When Mg$_2$InRu$_3$Ir$_3$Sn$_3$ (Imm2, orthorhombic) is calculated with DFT-r2SCAN, the mean distance from In to its 8 nearest neighbours is 2.734 Å.